Q: What does r2SCAN with spin–orbit coupling give for holes in BaSi6N8 (Imm2)?
A: The S (300 K, doping 1e+18 cm⁻³) is 668 uV/K, the S (300 K, doping 1e+19 cm⁻³) is 470 uV/K, the S (300 K, doping 1e+20 cm⁻³) is 276 uV/K and the S (300 K, doping 1e+21 cm⁻³) is 117 uV/K.

Q: What does r²SCAN give for Zr3Sb2N2 (R-3m)?
A: The mass density is 6.92 g/cm^3, the E_hull (compound itself excluded from the hull) is 157 meV/atom and the density of states at the Fermi energy is 0.30 per eV per atom.

Task: estimate the r²SCAN result for intermetallic RuAl2 (I4/mmm).
Answer: net magnetic moment μ 0.00 μB per atom

Task: estimate the r²SCAN result for Ga3AsS3 (Cm).
Answer: energy above hull (E_hull) 22 meV/atom, cohesive energy (E_coh) 3.58 eV per atom and mass density 3.99 g/cm^3

Task: estimate the r²SCAN result for Ti6Ni5Ga (P-1).
Answer: mean atoms-in-molecules (AIM) charge on Ti 1.26 e, mean atoms-in-molecules (AIM) charge on Ni -1.31 e and mean atoms-in-molecules (AIM) charge on Ga -0.97 e

Task: estimate the r²SCAN result for Al2Ga5P3Sb4 (R3m) (-1.5% biaxial strain parallel to (0001)).
Answer: lowest q = 0 optical phonon frequency ν_opt (minus sign if imaginary) 30.98 cm^-1

Task: estimate the r2SCAN+rVV10 result for SnSeS (C2/m) (600 K).
Answer: 3rd-order/2nd-order force ratio in percent for thermal displacements with classical statistics 23, four-phonon share of heat-carrying phonon scattering in per cent 9 and percentage contribution of tunneling to thermal conductivity 4

Q: What does r2SCANh give for Cs3IO5 (Cmcm)?
A: The net magnetic moment μ is 0.00 μB per atom.